DFT results

crystal; symmetry; system; functional; result
Na2H(OH); Pm; -; PBEsol; net moment 0.00 μB/atom
RbBiHf₂O₆; R3; -; HSEsol; "calculated least direct gap 5.10 eV; density 8.78 g/cm³"
VNbO4; Imm2; (100) surface, 8.0 Å film; PBE; largest spin moment on one atom 1.723 μB
PdBr₄; P2/c; gap: HSE06, wavelength: 589, thickness: 500; r²SCAN with independent particles and HSE06's gap, at long wavelengths; "long-wave refractive index by independent particles 3.55; long-wave birefringence by independent particles 0.354"
MoNi4; I4/m; -; r2SCAN; "density 9.70 g/cm³; energy above competing phases 6 meV/atom; cohesive energy 4.89 eV/atom; states at Fermi level 1.06 per eV per atom"
hercynite (iron(II) aluminate); -; -; PBE; "largest atomic moment 3.16 μB; magnetisation 0.00 T; size of the spin polarisation at Fermi level 0.0 %; lead of parallel spins over the best other order -31 meV per magnetic atom"
Sm₂ONBr; P3̄m1; temperature: 300; Boltzmann equation in PET-OMat, on a structure that the potential relaxed and DFT didn't; "mean lattice thermal conductivity at 300 K by the Boltzmann equation in a learned potential 6.08 W/(m K); lattice thermal conductivity in its best direction at 300 K by the Boltzmann equation in a learned potential 8.30 W/(m K); lattice thermal conductivity in its worst direction at 300 K by the Boltzmann equation in a learned potential 1.63 W/(m K); ratio of the best direction's lattice thermal conductivity to the worst's at 300 K by the Boltzmann equation in a learned potential 5.09; mean lattice thermal conductivity with one isotope of each element at 300 K by the Boltzmann equation in a learned potential 6.31 W/(m K); mean width of the phonons, as a share of their frequency, at 300 K by the Boltzmann equation in a learned potential 1.5 %"
YBiOS2; P4/nmm; -; HSE06; calculated band gap 1.10 eV
LiMgMoF₆; Cm; -; r²SCAN+U; net moment 0.00 μB/atom
MgCoB₂O₅; P1̄; -; r²SCAN+U; calculated band gap 3.64 eV
La₆Ge₂I₅Br₂; C2/m; -; r²SCAN+rVV10, from the Fermi surface; mean plasma frequency 1.76 eV
SrTl2In2; I4/mmm; -; r2SCAN; "density 7.82 g/cm³; cohesive energy 2.45 eV/atom; states at Fermi level 0.24 per eV per atom"